Formula	Space group	Method	Result
SrCu$_{2}$O$_{3}$	Cmmm	harmonic phonons (r²SCAN, with PBEsol+U's Born charges)	lowest optical phonon at Γ (negative if imaginary) by r2SCAN 123 cm⁻¹; highest phonon at Γ without the LO shift by r2SCAN 601 cm⁻¹; lowest phonon among the waves that double the cell (negative if imaginary) by r2SCAN 32 cm⁻¹; most imaginary phonon (negative, or 0 if there is none) by r2SCAN 0 cm⁻¹; top of the phonon spectrum by r2SCAN 665 cm⁻¹; mean phonon frequency by r2SCAN 287 cm⁻¹
Sc$_{2}$Sn	P6$_{3}$/mmc	r²SCAN, harmonic	lowest optical phonon at Γ (negative if imaginary) by r2SCAN 83 cm⁻¹; highest phonon at Γ without the LO shift by r2SCAN 251 cm⁻¹; lowest phonon among the waves that double the cell (negative if imaginary) by r2SCAN 69 cm⁻¹; most imaginary phonon (negative, or 0 if there is none) by r2SCAN 0 cm⁻¹; top of the phonon spectrum by r2SCAN 260 cm⁻¹; mean phonon frequency by r2SCAN 157 cm⁻¹
cotunnite-type CaH2	Pnma	r²SCAN, harmonic	lowest optical phonon at Γ (negative if imaginary) by r2SCAN 122 cm⁻¹; highest phonon at Γ without the LO shift by r2SCAN 1168 cm⁻¹; lowest phonon among the waves that double the cell (negative if imaginary) by r2SCAN 86 cm⁻¹; most imaginary phonon (negative, or 0 if there is none) by r2SCAN 0 cm⁻¹; top of the phonon spectrum by r2SCAN 1204 cm⁻¹; mean phonon frequency by r2SCAN 647 cm⁻¹
SrSn$_{3}$S$_{4}$	Pm	r²SCAN, harmonic	lowest optical phonon at Γ (negative if imaginary) by r2SCAN 42 cm⁻¹; highest phonon at Γ without the LO shift by r2SCAN 301 cm⁻¹; lowest phonon among the waves that double the cell (negative if imaginary) by r2SCAN -13 cm⁻¹; most imaginary phonon (negative, or 0 if there is none) by r2SCAN -13 cm⁻¹; top of the phonon spectrum by r2SCAN 308 cm⁻¹
Ta$_{3}$B$_{2}$	P4/mbm	r²SCAN, harmonic	lowest optical phonon at Γ (negative if imaginary) by r2SCAN 144 cm⁻¹; highest phonon at Γ without the LO shift by r2SCAN 611 cm⁻¹; lowest phonon among the waves that double the cell (negative if imaginary) by r2SCAN 89 cm⁻¹; most imaginary phonon (negative, or 0 if there is none) by r2SCAN 0 cm⁻¹; top of the phonon spectrum by r2SCAN 611 cm⁻¹; mean phonon frequency by r2SCAN 317 cm⁻¹